formula & symmetry & theory & result \\
\hline
ZrNb$_{2}$C$_{2}$ & Immm, No. 71 & r2SCAN & conventional cell volume 141.7 Å³; number of formula units Z 2; volume per atom 14.17 Å³ \\
Sr$_{4}$Au$_{9}$In$_{13}$ & P$\bar{6}$m2, No. 187 & r2SCAN & conventional cell volume 628.9 Å³; number of atoms in the cell 26 \\
SrNbO$_{3}$ & R$\bar{3}$m, No. 166 & MACE-MPA-0 (machine-learned potential) & conventional cell volume (hexagonal axes, Z = 3) 203.6 Å³ \\
Mg$_{5}$Hf$_{13}$N$_{16}$ & P2/m, No. 10 & r2SCAN & conventional cell volume 410.7 Å³; number of atoms in the cell 34; volume per atom 12.08 Å³ \\